Simulation summary

Compound	Theory	Remark	Result	measured
GaN(10$\bar{1}$0) covered by BeAu	r2SCAN with HSE06 band edges	this method failed its lab check	electron injection barrier 1.20 eV; hole injection barrier 1.96 eV	-
AlGaAs$_{2}$(001) covered by YGa	r2SCAN with HSE06 band edges	this method failed its lab check	electron injection barrier 0.49 eV; hole injection barrier 1.25 eV	-
Pm-3m NdCd(110) on C2/m Al2O3(100)	r2SCAN+rVV10 with HSE06 band edges	this method failed a lab check: a barrier's change between two metals on one substrate; 4f levels left out	electron injection barrier 1.51 eV; hole injection barrier 5.13 eV	-
AlSb(001) covered by MnSi	r2SCAN with HSE06 band edges	this method failed a lab check: a barrier's change between two contacts on one III–V crystal; this method failed a lab check: a barrier's change between two nitrides or other such compounds on Si or Ge	electron injection barrier 0.824 eV; hole injection barrier 0.747 eV	-
amorphous Hf0.9Nd0.1O1.95 on 4H-SiC	r2SCAN with hybrid band edges	a learned potential made the glass; this method failed a lab check: barrier for electrons; 4f levels left out	CBO (insulator relative to the semiconductor) 0.844 eV	-
film of trigonal Sc$_{2}$C(0001) on cubic CaO(100)	r2SCAN+rVV10 with HSE06 band edges	this method failed a lab check: a barrier's change between two metals on one substrate	electron injection barrier 0.861 eV; hole injection barrier 4.45 eV	-
Cu(001)/Bi$_{2}$O$_{3}$(010) (bismite type) interface	r2SCAN+rVV10 with HSE06 band edges	-	electron injection barrier 1.20 eV	-
Si$_{0.7}$Ba$_{0.3}$O$_{1.03}$N$_{0.44}$/monolayer MoSe$_{2}$ interface	r2SCAN with hybrid band edges	a learned potential made the glass; this method failed its lab check	CBO (insulator relative to the semiconductor) 2.381 eV	-
Ti3Pd5 on SiGe(110)	r2SCAN with HSE06 band edges	this method failed its lab check	electron injection barrier 0.63 eV; hole injection barrier 0.40 eV	-
film of cubic YPd$_{3}$(110) on cubic ZnAl$_{2}$O$_{4}$(110)	r2SCAN+rVV10 with HSE06 band edges	this method failed a lab check: a barrier's change between two metals on one substrate	electron injection barrier 2.22 eV; hole injection barrier 3.82 eV	-
film of 3C-Ag(100) on tetragonal PdS(001)	r2SCAN+rVV10 with HSE06 band edges	this method failed a lab check: a barrier's change between two metals on one substrate	electron injection barrier -0.07 eV; hole injection barrier 0.95 eV	-
ZnSe(110) covered by Er	r2SCAN with HSE06 band edges	this method failed a lab check: a barrier's change between two contacts on one III–V crystal; this method failed a lab check: a barrier's change between two nitrides or other such compounds on Si or Ge; 4f levels left out	electron injection barrier 0.40 eV; hole injection barrier 1.89 eV	-
Au(001) on Si-ended La2SiO5(010) (X1 oxyorthosilicate structure)	r2SCAN+rVV10 with HSE06 band edges	-	electron injection barrier 3.00 eV	-
Ag(111) on CaMoO4(001) (scheelite structure)	r2SCAN+rVV10 with HSE06 band edges	-	electron injection barrier 0.56 eV	-
film of hexagonal ScB$_{2}$(10$\bar{1}$1) on hexagonal BeO(11$\bar{2}$0)	r2SCAN+rVV10 with HSE06 band edges	this method failed a lab check: a barrier's change between two metals on one substrate	electron injection barrier 4.72 eV; hole injection barrier 4.87 eV	-
Ge(100) covered by Nb$_{3}$Au$_{2}$	r2SCAN with HSE06 band edges	this method failed its lab check	electron injection barrier 0.52 eV; hole injection barrier 0.13 eV	-
film of orthorhombic NbB(010) on K2NiF4-type Ba$_{2}$ZrS$_{4}$(001)	r2SCAN+rVV10 with HSE06 band edges	this method failed a lab check: a barrier's change between two metals on one substrate	electron injection barrier -0.59 eV; hole injection barrier 1.95 eV	-
SiGe(110) covered by TaN	r2SCAN with HSE06 band edges	this method failed a lab check: a barrier's change between two nitrides or other such compounds on Si or Ge	electron injection barrier 0.693 eV; hole injection barrier 0.341 eV	-
film of tetragonal PdHg(111) on orthorhombic YF$_{3}$(010)	r2SCAN+rVV10 with HSE06 band edges	this method failed a lab check: a barrier's change between two metals on one substrate	electron injection barrier 3.63 eV; hole injection barrier 6.68 eV	-
Sc$_{0.7}$Zn$_{0.3}$O$_{1.35}$/monolayer WS$_{2}$ interface	r2SCAN with hybrid band edges	a learned potential made the glass; this method failed its lab check	CBO (insulator relative to the semiconductor) 2.009 eV; VBO (hole barrier) 1.124 eV	-
film of hexagonal V$_{2}$AlC(0001) on hexagonal K$_{3}$Sb(0001)	r2SCAN+rVV10 with HSE06 band edges	this method failed a lab check: a barrier's change between two metals on one substrate	electron injection barrier 0.286 eV; hole injection barrier 0.583 eV	-
ZrSi2 on Si(001)	r2SCAN with HSE06 band edges	-	electron injection barrier 0.330 eV; hole injection barrier 0.789 eV	ZrSi2 on Si: Schottky barrier for electrons 0.55 eV (n-type, doping below 1e17 cm-3), Schottky barrier for holes 0.55 eV (p-type)
film of face-centered cubic Rh(111) on trigonal SrMg$_{2}$N$_{2}$(0001)	r2SCAN+rVV10 with HSE06 band edges	this method failed a lab check: a barrier's change between two metals on one substrate	electron injection barrier 2.07 eV; hole injection barrier 0.88 eV	-
Cd(0001)/Si$_{2}$N$_{2}$O(110) (sinoite type) interface	r2SCAN+rVV10 with HSE06 band edges	-	electron injection barrier 3.90 eV	-
film of C49 HfGe$_{2}$(001) on hexagonal BaAgP(10$\bar{1}$2)	r2SCAN+rVV10 with HSE06 band edges	this method failed a lab check: a barrier's change between two metals on one substrate	electron injection barrier 0.402 eV; hole injection barrier 0.333 eV	-
Ru(10$\bar{1}$0)/monolayer InSe	r2SCAN+rVV10 with HSE06 band edges	the sheet didn't stay whole; this method failed a lab check: a barrier's change between two contacts, against spectra	electron injection barrier 1.066 eV; hole injection barrier 1.346 eV	-
Si$_{0.7}$Be$_{0.3}$O$_{1.7}$/monolayer MoS$_{2}$ interface	r2SCAN with hybrid band edges	a learned potential made the glass; this method failed its lab check	CBO (insulator relative to the semiconductor) 3.12 eV; VBO (hole barrier) 3.838 eV	-
film of TaN(10$\bar{1}$0) [P$\bar{6}$m2] on orthorhombic GeAsSe(001), coincidence cell 2	r2SCAN+rVV10 with HSE06 band edges	this method failed a lab check: a barrier's change between two metals on one substrate	electron injection barrier 1.73 eV; hole injection barrier 0.552 eV	-
Hf3Si2 on Si(001), with segregated Er	r2SCAN with HSE06 band edges	this method failed its lab check; 4f levels left out	electron injection barrier 0.21 eV; hole injection barrier 0.91 eV	-
P$_{0.7}$Lu$_{0.3}$O$_{2.2}$/GaN interface	r2SCAN with hybrid band edges	a learned potential made the glass; this method failed a lab check: barrier for electrons	CBO (insulator relative to the semiconductor) 4.217 eV	-
film of orthorhombic Mo$_{2}$C(111) on K2NiF4-type Ba$_{2}$ZrS$_{4}$(001)	r2SCAN+rVV10 with HSE06 band edges	this method failed a lab check: a barrier's change between two metals on one substrate	electron injection barrier -0.728 eV; hole injection barrier 2.09 eV	-
film of orthorhombic V$_{2}$B$_{3}$(111) on trigonal SnS$_{2}$(0001)	r2SCAN+rVV10 with HSE06 band edges	this method failed a lab check: a barrier's change between two metals on one substrate	electron injection barrier 0.665 eV; hole injection barrier 1.62 eV	-